First-principles data

We ran DFT-r2SCAN on RbMgAuTe₂ (space group Cmme, #67) and found that its cell volume V (20 atoms) is 692.1 Å³.

When ScMnRhPt (space group F-43m, #216) is calculated with MACE-MPA-0 (machine-learned potential), the cell volume V is 254.9 Å³ and the number of formula units Z is 4.

When germanium dioxide (space group Pccn, #56) is calculated with PET-OMat-S+D3(BJ) (machine-learned potential), the cell volume V (Z = 8) is 390.8 Å³ and the volume per atom is 16.28 Å³.

When SrSi2 (space group P63/mmc) is calculated with DFT-PBEsol, the cell volume V is 133.4 Å³ and the number of formula units Z is 2.

We ran SevenNet-0 (machine-learned potential) on MgZr3Ir2NiAl2 (space group Amm2) and found that its cell volume V is 316.0 Å³ and its number of atoms in the cell is 18.

When WCrOs (space group Imma) is calculated with DFT-r2SCAN, the cell volume V is 168.1 Å³ and the number of formula units Z is 4.

We ran HSEsol on Ca₃AlN₃ (space group P4/mmm, #123) and found that its cell volume V (Z = 1) is 111.2 Å³ and its volume per atom is 15.88 Å³.

When AgLi (space group I4₁/amd, #141) is calculated with DFT-r2SCAN, the cell volume V (8 atoms) is 128.4 Å³.

When Hf4WSi5 (space group R-3m) is calculated with MACE-MPA-0 (machine-learned potential), the cell volume V (hexagonal axes) is 547.8 Å³ and the number of atoms in the cell is 30.

We ran DFT (LDA) on In3AlN2As2 (space group P3m1) and found that its cell volume V is 155.1 Å³ and its number of formula units Z is 1.

We ran r²SCANh on Ba₆SrAgSn₈O₂₄ (space group Amm2, #38) and found that its cell volume V (80 atoms) is 1111 Å³.

We ran DFT-HSE06 on SrGa₂H₆ (space group Pa-3, #205) and found that its cell volume V (36 atoms) is 471.2 Å³.

We ran r²SCAN+rVV10 on Tl₂Hg₃S₄ (space group C2, #5) and found that its cell volume V is 965.2 Å³ and its number of formula units Z is 4.

We ran DFT-PBEsol on Pd₂S₃ (space group R-3, #148) and found that its cell volume V (hexagonal axes, 30 atoms) is 538.9 Å³.

When rock-salt PbTe (space group Fm-3m) is calculated with GFN1-xTB (tight binding), the cell volume V is 241.1 Å³ and the number of formula units Z is 4.

When CoNiCu (space group P4mm, #99) is calculated with DFT-PBEsol, the cell volume V is 64.27 Å³ and the number of formula units Z is 2.

We ran DFT-r2SCAN on KTl₄F₅ (space group I4/m, #87) and found that its cell volume V (Z = 2) is 427.2 Å³ and its volume per atom is 21.36 Å³.

When Ag2Au3Zn (space group P4/mmm) is calculated with DFT-PBEsol, the cell volume V (Z = 1) is 97.73 Å³.

We ran DFT-PBEsol on TbNiAl₂ (space group Cmcm, #63) and found that its cell volume V (16 atoms) is 278.7 Å³.

We ran DFT-PBEsol on Fe₂Ni₂Al (space group R-3m, #166) and found that its cell volume V (hexagonal axes, Z = 3) is 168.7 Å³ and its volume per atom is 11.25 Å³.

We ran DFT (LDA) on PbCdI4 (space group P3m1) and found that its cell volume V (6 atoms) is 219.1 Å³.

When Ca₄Sn₂SeS₇ (space group Pm, #6) is calculated with DFT-HSE06, the cell volume V is 325.1 Å³ and the number of formula units Z is 1.

When seifertite (silica) (space group Pbcn, #60) is calculated with MACE-MPA-0+D3(BJ) (machine-learned potential), the cell volume V (Z = 4) is 93.81 Å³ and the volume per atom is 7.817 Å³.

We ran DFT-PBEsol on W2O3S3 (space group Cmm2) and found that its cell volume V (16 atoms) is 385.6 Å³ and its volume per atom is 24.10 Å³.